We ran r2SCAN on Hf2TiCoV4Ge4 (No. 38) (at 15 GPa) and found that its longest distance from Hf to its first shell of neighbours is 2.588 Å and its change in volume is -8.093 %.